| crystal | symmetry | functional | result |
|---|---|---|---|
| tetragonal C$_2$CoLaMn | I$\bar{4}$m2 | r2SCAN | electrons per atom (filled shells, La 5d) 2.0; electrons per atom (filled shells, La 4f) 0.2; band centre from the Fermi level (filled shells, La 4f) -1.99 eV; electrons per atom (filled shells, Mn 3d) 5.7; band centre from the Fermi level (filled shells, Mn 3d) -2.95 eV; electrons per atom (filled shells, Co 3d) 7.7 |
| tetragonal InNTiZr$_2$ | P4/mmm | r2SCAN | shear modulus 53.8 GPa; Young's modulus 144 GPa; Poisson ratio 0.34; density 6.94 g/cm³; hydrostatic bulk modulus 150 GPa; universal anisotropy index 3.1 |